Computed values

We ran r²SCAN on Zn₂Si₂AsP₃ (C2, No. 5) (at 600 K) and found that its phonon frequency below which 50% of the heat is carried is 48 1/cm and its phonon frequency below which 90% of the heat is carried is 100 1/cm.

When CsLa₂CuSe₄ (Cmcm, No. 63) (at 300 K) is calculated with r2SCAN+rVV10, the phonon frequency below which 50% of the heat is carried is 35 1/cm and the phonon frequency below which 90% of the heat is carried is 86 1/cm.